compound & functional & unit cell volume [Å³] & number of atoms in the cell \\
\hline
pyrochlore Sn$_{2}$Ta$_{2}$O$_{7}$ & DFT (r2SCAN) & 1201 & 88 \\